Calculated properties

Cl9Mo2Rb3 (P63/mmc) by r2SCAN with spin–orbit coupling -> orbital contribution to the Mo magnetic moment with spins oriented along the c axis -0.053 Bohr magnetons, μ_orb of Mo (spins ∥ [120]) -0.049 Bohr magnetons
CoMnY (Imma) by r2SCAN with spin–orbit coupling -> orbital moment μL of Y for b-axis magnetisation -0.007 Bohr magnetons, orbital moment μL of Co for b-axis magnetisation 0.071 Bohr magnetons, orbital contribution to the Co magnetic moment with spins oriented along the c axis 0.070 Bohr magnetons
AlFe6Sn (P4/mmm) by r2SCAN with spin–orbit coupling -> Sn orbital moment for magnetization along the a axis 0.002 Bohr magnetons
LaCrAsO (P4/nmm) by r2SCAN with spin–orbit coupling -> orbital contribution to the Cr magnetic moment with spins oriented along the c axis -0.014 Bohr magnetons
AgNi2VSe4 (P-42m) by r2SCAN with spin–orbit coupling -> orbital contribution to the Ni magnetic moment with spins oriented along the c axis 0.070 Bohr magnetons, orbital contribution to the V magnetic moment with spins oriented along the c axis 0.002 Bohr magnetons, Ni orbital moment for magnetization along the a axis 0.053 Bohr magnetons, V orbital moment for magnetization along the a axis -0.010 Bohr magnetons
MgMnRu2 (P4/mmm) by r2SCAN with spin–orbit coupling -> orbital contribution to the Mn magnetic moment with spins oriented along the c axis 0.021 Bohr magnetons
Cr2CsF11Ra2 (I4/mmm) by r2SCAN with spin–orbit coupling -> orbital contribution to the Cr magnetic moment with spins oriented along the c axis -0.025 Bohr magnetons, Cr orbital moment for magnetization along the a axis -0.025 Bohr magnetons
ZrCoNiSi2 (I-4m2) by r2SCAN with spin–orbit coupling -> orbital contribution to the Co magnetic moment with spins oriented along the c axis 0.036 Bohr magnetons, Ni orbital moment for magnetization along the a axis 0.005 Bohr magnetons
MnPd2Sn (Fm-3m) by r2SCAN with spin–orbit coupling -> Pd orbital moment for magnetization along the a axis 0.005 Bohr magnetons, Mn orbital moment for magnetization along the a axis 0.007 Bohr magnetons
CrIrMnSi (F-43m) by r2SCAN with spin–orbit coupling -> Cr orbital moment for magnetization along the a axis 0.047 Bohr magnetons, Mn orbital moment for magnetization along the a axis 0.039 Bohr magnetons
CoPt2Zn (I4/mmm) by r2SCAN with spin–orbit coupling -> orbital contribution to the Co magnetic moment with spins oriented along the c axis 0.082 Bohr magnetons, orbital contribution to the Zn magnetic moment with spins oriented along the c axis 0.004 Bohr magnetons, Zn orbital moment for magnetization along the a axis 0.001 Bohr magnetons
Cu2Ni5Rh (Immm) by r2SCAN with spin–orbit coupling -> orbital contribution to the Rh magnetic moment with spins oriented along the c axis 0.050 Bohr magnetons
BiCl6CuRb (C2) by r2SCAN with spin–orbit coupling -> orbital moment μL of Cu for b-axis magnetisation 0.026 Bohr magnetons, μ_orb of Cu (spins ∥ [304]) 0.027 Bohr magnetons
Al2Co2IrMn2Ni (P-4m2) by r2SCAN with spin–orbit coupling -> orbital contribution to the Ni magnetic moment with spins oriented along the c axis 0.019 Bohr magnetons, Ni orbital moment for magnetization along the a axis 0.021 Bohr magnetons
TiTaMoCo (F-43m) by r2SCAN with spin–orbit coupling -> orbital contribution to the Co magnetic moment with spins oriented along the c axis 0.058 Bohr magnetons, Mo orbital moment for magnetization along the a axis -0.004 Bohr magnetons, Co orbital moment for magnetization along the a axis 0.056 Bohr magnetons
Co2FeMn (P4/mmm) by r2SCAN with spin–orbit coupling -> orbital contribution to the Co magnetic moment with spins oriented along the c axis 0.054 Bohr magnetons, Co orbital moment for magnetization along the a axis 0.054 Bohr magnetons
Ni11SiY (C2/m) by r2SCAN with spin–orbit coupling -> orbital moment μL of Y for b-axis magnetisation -0.002 Bohr magnetons
Fe2Ge2Mn2TaV (P-4m2) by r2SCAN with spin–orbit coupling -> orbital contribution to the Ta magnetic moment with spins oriented along the c axis 0.000 Bohr magnetons, orbital contribution to the V magnetic moment with spins oriented along the c axis -0.016 Bohr magnetons, orbital contribution to the Fe magnetic moment with spins oriented along the c axis 0.057 Bohr magnetons, Ta orbital moment for magnetization along the a axis -0.044 Bohr magnetons, V orbital moment for magnetization along the a axis -0.029 Bohr magnetons
BaCoGa (P21/m) by r2SCAN with spin–orbit coupling -> orbital moment μL of Co for b-axis magnetisation 0.070 Bohr magnetons
BaLaNiSe3 (Cmcm) by r2SCAN with spin–orbit coupling -> Ni orbital moment for magnetization along the a axis 0.036 Bohr magnetons, orbital contribution to the Ni magnetic moment with spins oriented along the c axis 0.046 Bohr magnetons
MnPt2Rh (P4/mmm) by r2SCAN with spin–orbit coupling -> orbital contribution to the Rh magnetic moment with spins oriented along the c axis -0.024 Bohr magnetons, Rh orbital moment for magnetization along the a axis -0.034 Bohr magnetons
Cu2Ni5Zn (I4/mmm) by r2SCAN with spin–orbit coupling -> orbital contribution to the Cu magnetic moment with spins oriented along the c axis 0.003 Bohr magnetons, Cu orbital moment for magnetization along the a axis 0.001 Bohr magnetons
Fe3Mo2Si (P63/mmc) by r2SCAN with spin–orbit coupling -> orbital contribution to the Fe magnetic moment with spins oriented along the c axis 0.049 Bohr magnetons, orbital contribution to the Si magnetic moment with spins oriented along the c axis 0.002 Bohr magnetons
FeGe2In3Y3 (P-62m) by r2SCAN with spin–orbit coupling -> Y orbital moment for magnetization along the a axis -0.001 Bohr magnetons, Fe orbital moment for magnetization along the a axis 0.068 Bohr magnetons
CrF4Sr (I4/mcm) by r2SCAN with spin–orbit coupling -> Cr orbital moment for magnetization along the a axis -0.022 Bohr magnetons
K2VCl6 (Immm) by r2SCAN with spin–orbit coupling -> V orbital moment for magnetization along the a axis -0.006 Bohr magnetons, orbital contribution to the V magnetic moment with spins oriented along the c axis -0.031 Bohr magnetons
CrInO6Sb (P42nm) by r2SCAN with spin–orbit coupling -> orbital contribution to the Cr magnetic moment with spins oriented along the c axis -0.029 Bohr magnetons, Cr orbital moment for magnetization along the a axis -0.035 Bohr magnetons
Mg6MnO8V (P4/mmm) by r2SCAN with spin–orbit coupling -> μ_orb of V (spins ∥ [110]) -0.024 Bohr magnetons, orbital contribution to the V magnetic moment with spins oriented along the c axis -0.022 Bohr magnetons
CoFe6Mn (R-3m) by r2SCAN with spin–orbit coupling -> orbital contribution to the Co magnetic moment with spins oriented along the c axis 0.065 Bohr magnetons, Co orbital moment for magnetization along the a axis 0.063 Bohr magnetons
B4MnTaW2 (Pmm2) by r2SCAN with spin–orbit coupling -> Mn orbital moment for magnetization along the a axis 0.072 Bohr magnetons, orbital moment μL of Mn for b-axis magnetisation 0.091 Bohr magnetons
CoPtZnZr (F-43m) by r2SCAN with spin–orbit coupling -> orbital contribution to the Pt magnetic moment with spins oriented along the c axis 0.027 Bohr magnetons, Co orbital moment for magnetization along the a axis 0.044 Bohr magnetons, Pt orbital moment for magnetization along the a axis 0.009 Bohr magnetons
CrNi14V (P4/mmm) by r2SCAN with spin–orbit coupling -> orbital contribution to the V magnetic moment with spins oriented along the c axis -0.013 Bohr magnetons, V orbital moment for magnetization along the a axis -0.006 Bohr magnetons